{"formula": "AgAlP2O7", "sg": "P2_1/c", "xc": "r2SCAN meta-GGA", "bulk-to-shear modulus ratio": 1.95, "compressional wave velocity [km/s]": 6.71, "shear wave velocity [km/s]": 3.70, "average sound speed v_avg [km/s]": 4.13, "Debye temperature TD [K]": 550, "minimum phonon thermal conductivity [W m-1 K-1]": 1.6}
{"formula": "Mg6Au5", "sg": "Immm", "xc": "r2SCAN meta-GGA", "remark": "metallic, and in good metals electrons carry most of the heat", "bulk-to-shear modulus ratio": 2.53, "compressional wave velocity [km/s]": 3.62, "shear wave velocity [km/s]": 1.84, "average sound speed v_avg [km/s]": 2.06, "Debye temperature TD [K]": 232, "minimum phonon thermal conductivity [W m-1 K-1]": 0.58}
{"formula": "rock-salt YN", "xc": "r2SCAN meta-GGA", "bulk-to-shear modulus ratio": 1.32, "compressional wave velocity [km/s]": 7.65, "shear wave velocity [km/s]": 4.70, "average sound speed v_avg [km/s]": 5.19, "Debye temperature TD [K]": 631, "minimum phonon thermal conductivity [W m-1 K-1]": 1.6}
{"formula": "La2PdSi", "sg": "Amm2", "xc": "r2SCAN meta-GGA", "remark": "metallic, and in good metals electrons carry most of the heat", "bulk-to-shear modulus ratio": 2.83, "compressional wave velocity [km/s]": 3.60, "shear wave velocity [km/s]": 1.77, "average sound speed v_avg [km/s]": 1.98, "Debye temperature TD [K]": 199, "minimum phonon thermal conductivity [W m-1 K-1]": 0.45}
{"formula": "SrZnNi(PO4)2", "sg": "P-1", "xc": "r2SCAN+U", "bulk-to-shear modulus ratio": 1.96, "compressional wave velocity [km/s]": 5.95, "shear wave velocity [km/s]": 3.28, "average sound speed v_avg [km/s]": 3.66, "Debye temperature TD [K]": 479, "minimum phonon thermal conductivity [W m-1 K-1]": 1.3}
{"formula": "K2Be(SeO4)2·2H2O", "sg": "P2_1/c", "xc": "r2SCAN meta-GGA", "bulk-to-shear modulus ratio": 1.99, "compressional wave velocity [km/s]": 4.04, "shear wave velocity [km/s]": 2.22, "average sound speed v_avg [km/s]": 2.47, "Debye temperature TD [K]": 311, "minimum phonon thermal conductivity [W m-1 K-1]": 0.84}
{"formula": "NiNb2O6", "sg": "C2/m", "xc": "r2SCAN+U", "bulk-to-shear modulus ratio": 2.08, "compressional wave velocity [km/s]": 7.41, "shear wave velocity [km/s]": 4.01, "average sound speed v_avg [km/s]": 4.47, "Debye temperature TD [K]": 593, "minimum phonon thermal conductivity [W m-1 K-1]": 1.7}
{"formula": "Gd3CCl3", "sg": "I4_132", "xc": "r2SCAN meta-GGA", "remark": "metallic, and in good metals electrons carry most of the heat", "bulk-to-shear modulus ratio": 1.52, "compressional wave velocity [km/s]": 3.98, "shear wave velocity [km/s]": 2.36, "average sound speed v_avg [km/s]": 2.61, "Debye temperature TD [K]": 276, "minimum phonon thermal conductivity [W m-1 K-1]": 0.61}
{"formula": "C10H14MnN4O8", "sg": "P-1", "xc": "r2SCAN+rVV10", "bulk-to-shear modulus ratio": 2.30, "compressional wave velocity [km/s]": 4.15, "shear wave velocity [km/s]": 2.18, "average sound speed v_avg [km/s]": 2.43, "Debye temperature TD [K]": 347, "minimum phonon thermal conductivity [W m-1 K-1]": 1.1}
{"formula": "Ge2Sb2Se5", "sg": "P-3m1", "xc": "r2SCAN+rVV10", "bulk-to-shear modulus ratio": 1.59, "compressional wave velocity [km/s]": 3.28, "shear wave velocity [km/s]": 1.92, "average sound speed v_avg [km/s]": 2.13, "Debye temperature TD [K]": 215, "minimum phonon thermal conductivity [W m-1 K-1]": 0.46}
{"formula": "EuZnGe", "sg": "P6_3/mmc", "xc": "r2SCAN meta-GGA", "remark": "metallic, and in good metals electrons carry most of the heat", "bulk-to-shear modulus ratio": 1.26, "compressional wave velocity [km/s]": 4.04, "shear wave velocity [km/s]": 2.51, "average sound speed v_avg [km/s]": 2.76, "Debye temperature TD [K]": 290, "minimum phonon thermal conductivity [W m-1 K-1]": 0.63}
{"formula": "Ni2H", "sg": "P-3m1", "xc": "r2SCAN meta-GGA", "remark": "metallic, and in good metals electrons carry most of the heat", "bulk-to-shear modulus ratio": 2.58, "compressional wave velocity [km/s]": 6.14, "shear wave velocity [km/s]": 3.10, "average sound speed v_avg [km/s]": 3.48, "Debye temperature TD [K]": 525, "minimum phonon thermal conductivity [W m-1 K-1]": 1.8}
{"formula": "Y2NbMnSi2", "sg": "P-4m2", "xc": "r2SCAN meta-GGA", "remark": "metallic, and in good metals electrons carry most of the heat", "bulk-to-shear modulus ratio": 1.68, "compressional wave velocity [km/s]": 5.67, "shear wave velocity [km/s]": 3.26, "average sound speed v_avg [km/s]": 3.62, "Debye temperature TD [K]": 397, "minimum phonon thermal conductivity [W m-1 K-1]": 0.92}
{"formula": "Sc4RhPd2Ga", "sg": "R-3m", "xc": "r2SCAN meta-GGA", "remark": "metallic, and in good metals electrons carry most of the heat", "bulk-to-shear modulus ratio": 2.87, "compressional wave velocity [km/s]": 5.09, "shear wave velocity [km/s]": 2.48, "average sound speed v_avg [km/s]": 2.79, "Debye temperature TD [K]": 318, "minimum phonon thermal conductivity [W m-1 K-1]": 0.82}
{"formula": "Heusler TmAu2In", "sg": "Fm-3m", "xc": "r2SCAN meta-GGA", "remark": "metallic, and in good metals electrons carry most of the heat", "bulk-to-shear modulus ratio": 4.40, "compressional wave velocity [km/s]": 3.19, "shear wave velocity [km/s]": 1.33, "average sound speed v_avg [km/s]": 1.51, "Debye temperature TD [K]": 164, "minimum phonon thermal conductivity [W m-1 K-1]": 0.44}
{"formula": "ErMoO4Br", "sg": "P-1", "xc": "r2SCAN meta-GGA", "bulk-to-shear modulus ratio": 2.10, "compressional wave velocity [km/s]": 4.10, "shear wave velocity [km/s]": 2.21, "average sound speed v_avg [km/s]": 2.47, "Debye temperature TD [K]": 284, "minimum phonon thermal conductivity [W m-1 K-1]": 0.71}
{"formula": "NbPtAl", "sg": "P63/mmc", "xc": "r2SCAN meta-GGA", "remark": "metallic, and in good metals electrons carry most of the heat", "bulk-to-shear modulus ratio": 3.43, "compressional wave velocity [km/s]": 4.99, "shear wave velocity [km/s]": 2.29, "average sound speed v_avg [km/s]": 2.58, "Debye temperature TD [K]": 306, "minimum phonon thermal conductivity [W m-1 K-1]": 0.85}
{"formula": "Ti2IrPt", "sg": "P4/mmm", "xc": "r2SCAN meta-GGA", "remark": "metallic, and in good metals electrons carry most of the heat", "bulk-to-shear modulus ratio": 2.46, "compressional wave velocity [km/s]": 5.12, "shear wave velocity [km/s]": 2.63, "average sound speed v_avg [km/s]": 2.94, "Debye temperature TD [K]": 354, "minimum phonon thermal conductivity [W m-1 K-1]": 0.94}
{"formula": "MnPd11", "sg": "Immm", "xc": "r2SCAN meta-GGA", "remark": "metallic, and in good metals electrons carry most of the heat", "bulk-to-shear modulus ratio": 2.90, "compressional wave velocity [km/s]": 4.76, "shear wave velocity [km/s]": 2.31, "average sound speed v_avg [km/s]": 2.60, "Debye temperature TD [K]": 314, "minimum phonon thermal conductivity [W m-1 K-1]": 0.86}
{"formula": "HfTi3Zn4", "sg": "P4/mmm", "xc": "r2SCAN meta-GGA", "remark": "metallic, and in good metals electrons carry most of the heat", "bulk-to-shear modulus ratio": 2.09, "compressional wave velocity [km/s]": 5.10, "shear wave velocity [km/s]": 2.76, "average sound speed v_avg [km/s]": 3.08, "Debye temperature TD [K]": 365, "minimum phonon thermal conductivity [W m-1 K-1]": 0.94}
{"formula": "CrV2Te4", "sg": "Cm", "xc": "r2SCAN meta-GGA", "remark": "metallic, and in good metals electrons carry most of the heat", "bulk-to-shear modulus ratio": 1.63, "compressional wave velocity [km/s]": 4.02, "shear wave velocity [km/s]": 2.33, "average sound speed v_avg [km/s]": 2.59, "Debye temperature TD [K]": 264, "minimum phonon thermal conductivity [W m-1 K-1]": 0.57}
{"formula": "ordered Rb3.5Na0.5ZnO3", "sg": "P-1", "xc": "r2SCAN meta-GGA", "bulk-to-shear modulus ratio": 2.64, "compressional wave velocity [km/s]": 3.33, "shear wave velocity [km/s]": 1.67, "average sound speed v_avg [km/s]": 1.87, "Debye temperature TD [K]": 202, "minimum phonon thermal conductivity [W m-1 K-1]": 0.49}
{"formula": "N-phase NaNbO3", "xc": "r2SCAN meta-GGA", "bulk-to-shear modulus ratio": 2.25, "compressional wave velocity [km/s]": 6.45, "shear wave velocity [km/s]": 3.40, "average sound speed v_avg [km/s]": 3.81, "Debye temperature TD [K]": 495, "minimum phonon thermal conductivity [W m-1 K-1]": 1.4}
{"formula": "Mg9InBi2", "sg": "P4/mmm", "xc": "r2SCAN meta-GGA", "remark": "metallic, and in good metals electrons carry most of the heat", "bulk-to-shear modulus ratio": 2.12, "compressional wave velocity [km/s]": 3.99, "shear wave velocity [km/s]": 2.15, "average sound speed v_avg [km/s]": 2.40, "Debye temperature TD [K]": 250, "minimum phonon thermal conductivity [W m-1 K-1]": 0.57}
{"formula": "Ti2FeNiBi2", "sg": "I-42d", "xc": "r2SCAN meta-GGA", "bulk-to-shear modulus ratio": 1.68, "compressional wave velocity [km/s]": 4.25, "shear wave velocity [km/s]": 2.45, "average sound speed v_avg [km/s]": 2.72, "Debye temperature TD [K]": 306, "minimum phonon thermal conductivity [W m-1 K-1]": 0.73}
{"formula": "Na3B6O10Br", "sg": "Pnma", "xc": "r2SCAN meta-GGA", "bulk-to-shear modulus ratio": 1.40, "compressional wave velocity [km/s]": 5.86, "shear wave velocity [km/s]": 3.54, "average sound speed v_avg [km/s]": 3.92, "Debye temperature TD [K]": 511, "minimum phonon thermal conductivity [W m-1 K-1]": 1.4}
{"formula": "Sc2ZnAl2", "sg": "C2/m", "xc": "r2SCAN meta-GGA", "remark": "metallic, and in good metals electrons carry most of the heat", "bulk-to-shear modulus ratio": 1.86, "compressional wave velocity [km/s]": 6.15, "shear wave velocity [km/s]": 3.44, "average sound speed v_avg [km/s]": 3.83, "Debye temperature TD [K]": 427, "minimum phonon thermal conductivity [W m-1 K-1]": 1.0}
{"formula": "Hf2Pd3Pt", "sg": "P4mm", "xc": "r2SCAN meta-GGA", "remark": "metallic, and in good metals electrons carry most of the heat", "bulk-to-shear modulus ratio": 3.68, "compressional wave velocity [km/s]": 4.14, "shear wave velocity [km/s]": 1.85, "average sound speed v_avg [km/s]": 2.09, "Debye temperature TD [K]": 242, "minimum phonon thermal conductivity [W m-1 K-1]": 0.66}
{"formula": "LaAuZn11", "sg": "C2/m", "xc": "r2SCAN meta-GGA", "remark": "metallic, and in good metals electrons carry most of the heat", "bulk-to-shear modulus ratio": 1.84, "compressional wave velocity [km/s]": 4.37, "shear wave velocity [km/s]": 2.46, "average sound speed v_avg [km/s]": 2.73, "Debye temperature TD [K]": 322, "minimum phonon thermal conductivity [W m-1 K-1]": 0.81}
{"formula": "Sc2CoIn", "sg": "P4/mmm", "xc": "r2SCAN meta-GGA", "remark": "metallic, and in good metals electrons carry most of the heat", "bulk-to-shear modulus ratio": 1.61, "compressional wave velocity [km/s]": 5.20, "shear wave velocity [km/s]": 3.03, "average sound speed v_avg [km/s]": 3.36, "Debye temperature TD [K]": 374, "minimum phonon thermal conductivity [W m-1 K-1]": 0.88}
{"formula": "BaSr6Ir", "sg": "C2/c", "xc": "r2SCAN meta-GGA", "remark": "metallic, and in good metals electrons carry most of the heat", "bulk-to-shear modulus ratio": 1.66, "compressional wave velocity [km/s]": 2.49, "shear wave velocity [km/s]": 1.44, "average sound speed v_avg [km/s]": 1.59, "Debye temperature TD [K]": 128, "minimum phonon thermal conductivity [W m-1 K-1]": 0.22}
{"formula": "SrNi2Si2N", "sg": "I4/mmm", "xc": "r2SCAN meta-GGA", "remark": "metallic, and in good metals electrons carry most of the heat", "bulk-to-shear modulus ratio": 2.18, "compressional wave velocity [km/s]": 6.41, "shear wave velocity [km/s]": 3.42, "average sound speed v_avg [km/s]": 3.82, "Debye temperature TD [K]": 467, "minimum phonon thermal conductivity [W m-1 K-1]": 1.2}